DFT results

Formula; Space group; Theory; Result
indium tantalate; C2/m; HSE06 hybrid DFT; "unit-cell volume 340.4 Å³; number of formula units Z 4"
LiBiTi2O6; R3; r2SCAN meta-GGA; volume of the unit cell (hexagonal axes, Z = 3) 343.4 Å³